[LDA] bismuth iron oxide (R3c): cell volume (hexagonal axes) = 327.3 Å³, number of formula units Z = 6
[r2SCAN] Ba1 S3 Y2 (P-3m1): volume of the conventional unit cell (Z = 1) = 145.2 Å³
[OFR2] Ga1 Sb1 Ti1 (P4/nmm): unit cell volume = 113.1 Å³, number of atoms in the cell = 6
[r2SCAN] TaNb2W3C3 (P3m1): unit cell volume = 118.7 Å³, number of formula units Z = 1, volume per atom = 13.18 Å³
[PBEsol] TiVC2 (P4/mmm): cell volume V = 37.33 Å³, number of atoms in the cell = 4, volume per atom = 9.333 Å³
[r2SCAN+rVV10] Ir2VTe2 (Pnma): cell volume V (Z = 8) = 819.6 Å³
[PBEsol] AgPd6AuSn4 (C2/m): conventional cell volume (Z = 2) = 405.9 Å³, volume per atom = 16.91 Å³
[AM05] Co1 Cu1 Hf2 (Fm-3m): volume of the unit cell = 249.1 Å³, number of formula units Z = 4
[r2SCAN] Ir5 Li3 Ni1 Zn1 (P1): conventional cell volume = 264.2 Å³, number of formula units Z = 2, volume per atom = 13.21 Å³
[HSE06] Ba1 F6 V1 (R-3m): conventional cell volume (hexagonal axes) = 344.2 Å³, number of atoms in the cell = 24
[r2SCAN+rVV10] Co3 Ge1 In2 (Cmmm): volume of the unit cell (Z = 2) = 164.5 Å³
[revPBE] Hf1 O6 Pb2 Sn1 (Fm-3m): unit cell volume = 584.1 Å³, number of atoms in the cell = 40
[r2SCAN] Ti1 W3 (Immm): unit cell volume (8 atoms) = 126.7 Å³
[PBEsol] Ag1 In1 Pt1 Sc1 (F-43m): volume of the unit cell (16 atoms) = 284.8 Å³
[MACE-MPA-0 (machine-learned potential)] Bi1 Fe2 O6 Ti1 (R3): cell volume (hexagonal axes, Z = 3) = 366.1 Å³, volume per atom = 12.21 Å³
[rev-vdW-DF2] As1 Ni1 Se3 (C2/m): unit cell volume (Z = 4) = 419.8 Å³, volume per atom = 20.99 Å³
[r2SCAN] La1 N2 Ti1 (Pmmn): volume of the conventional unit cell (Z = 2) = 111.9 Å³
[r2SCAN] Mn5Si (R32) (remark: doubtful): unit cell volume (hexagonal axes, 18 atoms) = 249.9 Å³
[PBEsol] ScZn3 (P63/mmc): volume of the unit cell = 126.0 Å³, number of formula units Z = 2
[r2SCAN] BaPt2 (Fd-3m): cell volume V = 510.0 Å³, number of atoms in the cell = 24
[r2SCAN+SOC] Cu2 Ge1 Sb2 Sr1 (P-3m1): volume of the unit cell (Z = 1) = 136.1 Å³, volume per atom = 22.68 Å³
[PET-MAD-S 1.6 (machine-learned potential)] S1 Se1 Zr1 (Pnma): cell volume V (Z = 4) = 262.2 Å³
[PBEsol] Cu1 Ir1 Ni1 (P3m1): unit-cell volume = 36.73 Å³, number of atoms in the cell = 3, volume per atom = 12.24 Å³
[EAM (force field)] Fe1 Ni3 (P-6m2): conventional cell volume (4 atoms) = 44.55 Å³